First-principles data

compound	symmetry	system	method	bulk elastic modulus [GPa]
hexagonal V9Os3Ir2B22	P-6m2, No. 187	-	DFT (r2SCAN)	301
orthorhombic potassium strontium vanadate	P2_12_12_1, No. 19	nonmagnetic calculation	DFT (r2SCAN)	64
tetragonal Y2RuCuC	P4/mmm, No. 123	-	DFT (r2SCAN)	118
tetragonal zinc nitride fluoride	I-42d, No. 122	-	DFT (r2SCAN)	94
tetragonal La4Ir2Pt	I-42d, No. 122	-	DFT (r2SCAN)	70
orthorhombic SrLa3Al2	Pmc2_1, No. 26	-	DFT (r2SCAN)	36
tetragonal Sc4In2O	I4/mmm, No. 139	-	DFT (r2SCAN)	83
orthorhombic MgZnMnO4	Imma, No. 74	-	r2SCAN+U	169
orthorhombic Er4GeS2	Cmcm, No. 63	-	DFT (r2SCAN)	89
CsRb2PdF5	P4/mbm	-	DFT (r2SCAN)	29
orthorhombic YIrSi	Pnma, No. 62	-	DFT (r2SCAN)	152
monoclinic Ba2LaMoO6	P2_1/c, No. 14	-	r2SCAN+U	128
rhombohedral K2Ta4O11	R-3c, No. 167	-	DFT (r2SCAN)	189
tetragonal CsMnSe2	I-4m2, No. 119	-	DFT (r2SCAN)	28
Mg9Si5	P63/m	-	DFT (r2SCAN)	62
NaAlH4	I41/a	-	DFT (r2SCAN)	21